DFT results

compound, symmetry, case, theory, remark, result
YWN3, P21/m, "N vacancy, site 2e at 0.56 0.25 0.66", HSE06 hybrid DFT, further charges may be stable, triple donor level (3+/2+) above E_v 1.55 eV; triple donor level (3+/2+) below E_c 0.84 eV; double donor level (2+/+) above E_v 1.57 eV; double donor level (2+/+) below E_c 0.82 eV
hexagonal LaPtZn, P-62m, -, r2SCAN meta-GGA, -, La 5d partial density of states at the Fermi level per eV per La atom 1.03; La 4f partial density of states at the Fermi level per eV per La atom 0.15; Pt 5d partial density of states at the Fermi level per eV per Pt atom 0.18; Zn 3d partial density of states at the Fermi level per eV per Zn atom 0.008
tetragonal RbLiCuSe2, I-4m2, -, RPA@r2SCAN, doubtful: it includes the strain energy of another functional's geometry, formation energy -0.92 eV atom⁻¹
rhombohedral CdInAsS, R3m, Cd-site Tb, HSE06 hybrid DFT, 4f levels left out, donor level (+/0) above E_v 0.91 eV; donor level (+/0) below E_c 0.00 eV